First-principles data

spinel tin nitride in No. 227 by PET-MAD-S 1.6+D3(BJ) (machine-learned potential) => volume of the unit cell (56 atoms) 731.2 Å³, volume per atom 13.06 Å³
SnLa2CaO6 in No. 146 by DFT-PBEsol => volume of the unit cell (hexagonal axes, Z = 3) 432.9 Å³, volume per atom 14.43 Å³